amorphous 32.5Y2O3–34.4TiO2–21.2HfO2–11.9ZrO2 (mol%) by r2SCAN with HSE06's shift (remark: a learned potential made the glass) => calculated Tauc-plot optical bandgap 4.51 eV, index of refraction at 633 nm 2.127
amorphous Sn14Se86 by r2SCAN with HSE06's shift (remark: a learned potential made the glass; this method failed a lab check: Tauc gap, between like materials) => calculated Tauc-plot optical bandgap 1.198 eV
amorphous Si0.53Al0.47O0.901N0.576 by r2SCAN with HSE06's shift (remark: a learned potential made the glass) => calculated Tauc-plot optical bandgap 5.23 eV, index of refraction at 633 nm 1.786
amorphous 44.9Al2O3–34.8ZrO2–20.3HfO2 (mol%) by r2SCAN with HSE06's shift (remark: a learned potential made the glass) => calculated Tauc-plot optical bandgap 5.483 eV, index of refraction at 633 nm 1.903
amorphous Hf0.66Sr0.34O1.334N0.217 by r2SCAN with HSE06's shift (remark: a learned potential made the glass) => calculated Tauc-plot optical bandgap 4.222 eV, index of refraction at 633 nm 2.045
amorphous Ge34Te42Se24 by r2SCAN with HSE06's shift (remark: a learned potential made the glass; this method failed a lab check: Tauc gap, between like materials) => calculated Tauc-plot optical bandgap 0.718 eV
amorphous 40B2O3–20Al2O3–40ZnO (mol%) by r2SCAN with HSE06's shift (remark: a learned potential made the glass) => calculated Tauc-plot optical bandgap 5.267 eV, index of refraction at 633 nm 1.621